Calculated properties

[GGA-PBEsol] YP2 [P6/mmm]: unit cell volume = 54.19 Å³, number of formula units Z = 1
[r²SCAN] hafnium trialuminide [Fmmm]: unit cell volume = 271.8 Å³, number of formula units Z = 4